Simulation summary

Formula & Space group & Case & Theory & Result \\
\hline
Bi0.733As1.267Te3 & R-3m & random alloy & r2SCAN+rVV10 & mean separation between nearest-neighbor bismuth and tellurium atoms 3.13 Å; mean separation between nearest-neighbor arsenic and tellurium atoms 2.98 Å \\
SrZnAs$_{0.733}$Sb$_{0.267}$F & P4/nmm, #129 & disordered solid solution & r²SCAN & mean separation between nearest-neighbor zinc and arsenic atoms 2.57 Å; mean separation between nearest-neighbor zinc and antimony atoms 2.71 Å \\
Al3.75Ni0.25C3 & R-3m & random alloy & r²SCAN & mean separation between nearest-neighbor aluminum and carbon atoms 2.05 Å; mean separation between nearest-neighbor nickel and carbon atoms 2.08 Å \\